| Compound | Space group | Case | Theory | Deformation potential constant for holes [eV] |
|---|---|---|---|---|
| SnGeTe2 | R3m | temperature: 600, bands: hse06, carriers: holes, doping: 19 | strained cells' levels (r2SCAN, without spin-orbit coupling) | 3.2 |